Formula & Space group & Case & Theory & Result \\
\hline
Sr$_2$Pd$_4$Sn$_3$Sb & P$\bar{4}$m2, tetragonal & - & r²SCAN & EFG tensor eigenvalue V$_{zz}$ for Sr -0.78 ×10²¹ V/m²; asymmetry parameter of the electric field gradient at Sr 0.57; unsigned quadrupole coupling constant (QCC) of Sr 5.72 MHz; highest nuclear quadrupole resonance frequency of strontium 0.928 MHz; EFG tensor eigenvalue V$_{zz}$ for Sb -18.1 ×10²¹ V/m²; asymmetry parameter of the electric field gradient at Sb 0.00 \\
SrIrGe & P$\bar{6}$m2, hexagonal & - & r²SCAN & unscreened Drude plasma frequency ħω_p 5.26 eV; minimum principal-axis bare plasma energy ħω_p,min 2.27 eV; ħω of the lowest plasmon 4.59 eV; width of the transparent region above the plasmon frequency 0.00 eV; plasmonic quality factor −ε$_1$/ε$_2$ at 633 nm 0.22; solar absorptance of an opaque sample 45 % \\
tetragonal CaMoO$_4$(001) on rhombohedral Ga$_2$O$_3$(01$\bar{1}$2) & - & - & r²SCAN+rVV10 & interface separation energy 1.58 J/m²; shortest film–substrate distance 2.01 Å; potential step due to the interface dipole -0.75 eV \\
TiMn$_7$Ge$_4$ & C2/m, monoclinic & - & PBEsol & bulk elastic modulus 167 GPa \\
cubic Na(110) on cubic Nb$_3$Au(110) & - & - & r²SCAN+rVV10 & interface separation energy 1.48 J/m²; shortest film–substrate distance 3.17 Å; contact potential difference Φ(Na) − Φ(Nb$_3$Au) -1.30 eV \\
2H-WS$_2$ & - & Ge atom occupying a S lattice site & HSE06 & E(-1/-2) - E$_{VBM}$ 1.14 eV; E$_{CBM}$ - E(-1/-2) 0.44 eV \\
Rb$_2$CuPd$_2$S$_4$ & Fmmm, orthorhombic & - & r²SCAN+rVV10 & largest site-resolved magnetic moment 0.37 μ_B; magnetic polarization J 0.00 T; FM stabilisation energy against the most favourable competing order -10 meV per magnetic atom \\
Y$_2$Al$_3$Si$_4$ & Cmce, orthorhombic & - & r²SCAN & average QTAIM charge of Y 1.63 e; average QTAIM charge of Al 1.61 e; average QTAIM charge of Si -2.02 e \\